Computed values

Sc4Fe2O (space group I4/mmm)
functional: r²SCAN
cell volume V (14 atoms): 247.5 Å³

mercury sulfide (space group P63mc, No. 186)
functional: PBEsol
cell volume V: 306.4 Å³
number of atoms in the cell: 12

ScCaCF (space group I41/a, No. 88)
functional: r²SCAN
cell volume V (64 atoms): 959.4 Å³

CrAg2 (space group I4/mmm)
functional: PBEsol
cell volume V: 97.64 Å³
number of formula units Z: 2
volume per atom: 16.27 Å³